Compound	Space group	Case	Theory	Result
MgCdTe2	Amm2	-	r2SCAN meta-GGA	NLO coefficient d$_{powder}$ 16.2 pm/V; largest nonlinear optical coefficient d with fundamental and second harmonic polarised in the same direction 22.8 pm/V; Miller's rule coefficient Δ 0.135 pm/V
Ba3CaSe4	Cmmm	holes	r²SCAN + SOC	maximum power factor divided by relaxation time at room temperature 12 ×10¹⁰ W/(m K² s); maximum power factor divided by relaxation time at 600 K 33 ×10¹⁰ W/(m K² s); maximum power factor divided by relaxation time at 900 K 51 ×10¹⁰ W/(m K² s)
Ti$_4$ON$_3$	Pm$\bar{3}$m	-	r2SCAN meta-GGA	crystal density 5.44 g cm⁻³; energy relative to the most stable decomposition products 59 meV/atom; cohesion energy 6.59 eV per atom; total DOS at the Fermi energy 0.47 per eV per atom
YTeO	Cmce	-	DFT (PBEsol)	volume per atom 20.2 Å³ per atom